Simulation summary

crystal & space group & theory & remark & total magnetic moment [μB/formula unit] \\
\hline
LaIrCoO$_{6}$ & P312 & optB88-vdW & other calculations of this phase find no net moment & 2.59 \\
Sr2MgMoO6 & I4/m & DFT-r2SCAN & - & 0.00 \\
Y$_{6}$ScMg$_{22}$ & R3m & DFT-r2SCAN & - & 0.00 \\
MgCoS$_{2}$ & R3m & r²SCAN+rVV10 & - & 0.00 \\
BaY$_{2}$CuO$_{5}$ & Pnma & HSEsol & in its own antiferromagnetic order & 0.00 \\
Mg$_{3}$In$_{2}$Se$_{6}$ & R3 & r²SCAN+rVV10 & - & 0.00 \\
W$_{2}$MoVTe$_{8}$ & P3m1 & DFT-HSE06 & another spin order may be lower & 1.00 \\
MnCoPd$_{3}$Fe$_{3}$ & P-4m2 & DFT (LDA) & another spin order may be lower & 14.21 \\
Cs$_{2}$Se$_{3}$S$_{2}$ & Cmc2$_{1}$ & DFT-r2SCAN & - & 0.00 \\
PbLaFeTiO$_{6}$ & F-43m & DFT-PBEsol & another spin order may be lower & 1.0 \\
Ba$_{8}$GeN$_{2}$ & C2/m & r²SCAN+rVV10 & - & 0.35 \\
HfNb$_{5}$C$_{4}$ & C2/m & DFT-r2SCAN & - & 0.00 \\